Calculated properties

## gallium(III) antimonide (GaSb), Te-vacancy pair (Te$_\text{Sb}$–Vac$_\text{Sb}$)
hybrid DFT (HSE06) results
remark: Te_Sb–v_Sb can rearrange into a lower defect; shallow levels aren't counted
minimum stable defect charge q: -2 e

## monoclinic zirconium oxide (P2$_1$/c), Ca-Cl pair (Ca$_\text{Zr}$–Cl$_\text{O}$)
hybrid DFT (HSE06) results
remark: shallow levels aren't counted
minimum stable defect charge q: -2 e

## m-hafnium dioxide, Si-F pair (Si$_\text{Hf}$–F$_\text{i}$)
hybrid DFT (HSE06) results
remark: some electrons of Si_Hf–F_i(-3) may be the host's own; Si_Hf–F_i can rearrange into a lower defect; shallow levels aren't counted
minimum stable defect charge q: -3 e

## 4H-carborundum (P6$_3$mc), Si-vacancy pair (Si$_\text{C}$–Vac$_\text{C}$)
hybrid DFT (HSE06) results
remark: Si_C–v_C(-2) can rearrange into a lower defect; Si_C–v_C can rearrange into a lower defect; shallow levels aren't counted
minimum stable defect charge q: -2 e

## α-quartz silicon dioxide (P3$_2$21), C-S pair (C$_\text{Si}$–S$_\text{O}$)
hybrid DFT (HSE06) results
remark: C_Si–S_O(-2) can rearrange into a lower defect; some electrons of C_Si–S_O(-2) may be the host's own; C_Si–S_O can rearrange into a lower defect; the host may rearrange around C_Si–S_O(-2); shallow levels aren't counted
minimum stable defect charge q: -2 e

## α-Al2O3 (R-3c), Cl on O's site next to F on O's site
hybrid DFT (HSE06) results
remark: shallow levels aren't counted
minimum stable defect charge q: -2 e

## ordered Hf$_{0.5}$Zr$_{0.5}$O$_2$ (Pc), La-Mg pair (La$_\text{Zr}$–Mg$_\text{Hf}$), ordered alloy
hybrid DFT (HSE06) results
remark: shallow levels aren't counted
minimum stable defect charge q: -3 e

## c-boron nitride, Be-vacancy pair (Be$_\text{B}$–Vac$_\text{B}$)
hybrid DFT (HSE06) results
remark: Be_B–v_B(-4) may not be converged; Be_B–v_B can rearrange into a lower defect; shallow levels aren't counted
minimum stable defect charge q: -4 e

## zinc-blende ZnS, Al-Cl pair (Al$_\text{Zn}$–Cl$_\text{S}$)
hybrid DFT (HSE06) results
remark: the host may rearrange around Al_Zn–Cl_S(0); shallow levels aren't counted
minimum stable defect charge q: 0 e

## cadmium(II) telluride (CdTe), As-Cl pair (As$_\text{Te}$–Cl$_\text{Te}$)
hybrid DFT (HSE06) results
remark: shallow levels aren't counted
minimum stable defect charge q: 0 e